| Formula | Symmetry | lab value | Method | Remark | ΔHf [eV/atom] |
|---|---|---|---|---|---|
| Cd4BeS5 | I-4 | - | r²SCAN+rVV10 | - | -0.85 |
| IrAsTe | P213 | - | r²SCAN+rVV10 | - | -0.52 |
| Ta5Se4 | I4/m | - | LDA | doubtful: it includes the strain energy of another functional's geometry | -0.49 |
| 2H-aluminum nitride | - | formation enthalpy -1.648 eV/atom (298.15 K) | HSE06 | - | -1.51 |